First-principles data

Within r²SCAN+rVV10, Ge4Sb2S7 [R-3m, rhombohedral] is found to have a heat of formation of -0.26 eV/atom. Within r2SCAN, Y2Au6Al [P-3m1, trigonal] is found to have a heat of formation of -0.70 eV/atom. Within r2SCAN, Ba8Hf6O19(O2) [C2, monoclinic] is found to have a heat of formation of -3.44 eV/atom. Within r²SCAN+rVV10, CoAuSe2 [R-3m, rhombohedral] (spin-unpolarized) is found to have a heat of formation of -0.25 eV/atom. Li2SrGeS4 [I-42m, tetragonal] was studied in LDA, where its heat of formation equals -1.38 eV/atom. RbMg(CO3)F [P-62m, hexagonal] was studied in r2SCAN, where its heat of formation equals -2.45 eV/atom. When Ta5Si3 (I4/mcm) is measured, the formation enthalpy is -0.434 eV/atom (298 K). Within r2SCAN, alpha-Ta5Si3 is found to have a heat of formation of -0.67 eV/atom. Within PET-OMAD-S+D3(BJ) (machine-learned potential), Ag2I4BrCl [Pm] is found to have a heat of formation of -0.45 eV/atom. Within r2SCAN, WNi2Rh [Pnma, orthorhombic] is found to have a heat of formation of -0.15 eV/atom. Within SevenNet-0 (machine-learned potential), ordered CuAlSe0.5S1.5 [C2, monoclinic] is found to have a heat of formation of -0.78 eV/atom. LiAl2V3O8 [R-3m, rhombohedral] was studied in r2SCAN, where its heat of formation equals -2.85 eV/atom. Within r2SCAN, Zr2ON2 [P1, triclinic] is found to have a heat of formation of -2.40 eV/atom. Within BLYP+D3, Cs4H4TeS3 [Cm, monoclinic] is found to have a heat of formation of -0.94 eV/atom. Within r2SCAN, Sc4SbTe2Se [P2/m] is found to have a heat of formation of -1.38 eV/atom. ordered In0.5Ga0.5P0.5As0.25Sb0.25 [C2, monoclinic] was studied in PBEsol, where its heat of formation equals -0.20 eV/atom. MgIn2S4 [P-42m, tetragonal] was studied in MS2, where its heat of formation equals -0.92 eV/atom. Ni2TiO4 [Fd-3m, cubic] was studied in r²SCAN+U, where its heat of formation equals -2.12 eV/atom. Within r²SCAN+rVV10, WCu3As4 [P-6m2, hexagonal] is found to have a heat of formation of 0.07 eV/atom. Within r2SCAN, CoAuSn4 [P4/mmm, tetragonal] is found to have a heat of formation of 0.02 eV/atom. Within r²SCAN+rVV10, KZnUTe3 [P21/m, monoclinic] is found to have a heat of formation of -0.96 eV/atom. A random alloy of BaNb0.75Ti0.25O3 [Pm-3m, cubic] was studied in r2SCAN, where its heat of formation equals -3.20 eV/atom. CsVO3 [Pbcm, orthorhombic] was studied in BLYP (remark: it relaxed far from the starting structure), where its heat of formation equals -2.53 eV/atom. MgZr4N6 [P-1, triclinic] was studied in r2SCAN, where its heat of formation equals -1.71 eV/atom. Within r2SCAN, Ca2RuP4 [Pbca, orthorhombic] is found to have a heat of formation of -0.96 eV/atom. Within PET-OMat-S (machine-learned potential), BeMg3SeTe3 [Cm] is found to have a heat of formation of -0.79 eV/atom. LiYTe2 [R-3m, rhombohedral] was studied in r2SCAN, where its heat of formation equals -1.55 eV/atom. Y4CoTe [Pnma] was studied in r2SCAN, where its heat of formation equals -0.54 eV/atom. LaAu2Zn4 [Cmmm, orthorhombic] was studied in r2SCAN, where its heat of formation equals -0.45 eV/atom. Within r2SCAN, Sr3VO5F [Cm, monoclinic] (spin-unpolarized) is found to have a heat of formation of -3.24 eV/atom. Within SevenNet-l3i5 (machine-learned potential), KZnCl3 [Pm-3m] is found to have a heat of formation of -1.45 eV/atom. Ti3CrSe8 [P-3m1, trigonal] was studied in TM (remark: doubtful: it includes the strain energy of another functional's geometry), where its heat of formation equals -1.01 eV/atom. ordered Cd0.25Zn0.75Se0.125S0.625Te0.25 [Cm, monoclinic] was studied in PBEsol, where its heat of formation equals -0.60 eV/atom.